r2SCAN+rVV10 shifted to the HSE06 gap predicts that monoclinic C2H6O6P2Pu (space group #14) has a refractive index for 589 nm light polarised parallel to the a-axis of 1.66, a RI (λ = 589 nm, ⊥ ab plane) of 1.71 and a nb(589 nm) of 1.71.
r2SCAN+rVV10 shifted to the HSE06 gap gives monoclinic C19H17BrO2 (space group #4) a refractive index at 589 nm in a direction 13° from the a axis of 1.79, a refractive index (589 nm, 19° from c) of 1.86 and a nb(589 nm) of 1.89.
r2SCAN shifted to the HSE06 gap gives trigonal LiCuGeF6 (space group #163) a n(E ⊥ c) at 589 nm of 1.57 and a nc(589 nm) of 1.58.
r2SCAN+U shifted to the HSE06 gap gives tetragonal RaEuCuFeO5 (space group #99) a n(E ⊥ c) at 589 nm of 2.44 and a nc(589 nm) of 2.10.
r2SCAN+rVV10 shifted to the HSE06 gap gives monoclinic CsKZnCl4 (space group #11) a refractive index (589 nm, nearly ⊥ bc plane) of 1.67, a nb(589 nm) of 1.67 and a refractive index (589 nm, 6° from c) of 1.68.
r2SCAN+rVV10 shifted to the HSE06 gap predicts that monoclinic Tl2MnZr2Te6 (space group #12) has a refractive index at 589 nm in a direction 40° from the a axis of 3.55, a refractive index (589 nm, 24° from c) of 3.71 and a n (λ = 589 nm, E at 7° to b) of 3.95.
r2SCAN+rVV10 shifted to the HSE06 gap predicts that monoclinic C11H18O4 (space group #4) has a refractive index at 589 nm in a direction 5° from the a axis of 1.59, a refractive index at 589 nm approximately along c* of 1.62 and a nb(589 nm) of 1.63.
r2SCAN shifted to the HSE06 gap gives monoclinic potassium nitrite (KNO2) (space group #8) a refractive index (589 nm, 29° from c) of 1.36, a refractive index at 589 nm in a direction 56° from the a axis of 1.43 and a nb(589 nm) of 1.70. Experiment gives KNO2 (R-3m) a refractive index of 1.466 (at 589 nm, in the basal plane).
r2SCAN shifted to the HSE06 gap gives KNa2IrO4 (space group I-4) a n(E ⊥ c) at 589 nm of 2.35 and a nc(589 nm) of 1.64.
r2SCAN+rVV10 shifted to the HSE06 gap gives monoclinic Cs4ThO4 (space group #12) a refractive index at 589 nm in a direction 21° from the a axis of 1.95, a nb(589 nm) of 1.99 and a refractive index (589 nm, 10° from c) of 2.00.
r2SCAN+U+rVV10 shifted to the HSE06 gap gives trigonal HgVCl2 (space group #164) a n(E ⊥ c) at 589 nm of 2.91 and a nc(589 nm) of 2.14.
r2SCAN shifted to the HSE06 gap predicts that triclinic lanthanum aluminate (LaAlO3) (space group #2) has a refractive index at 589 nm in a direction 41° from the a axis of 1.85, a n (λ = 589 nm, E at 38° to b) of 1.87 and a refractive index (589 nm, 45° from c) of 1.89.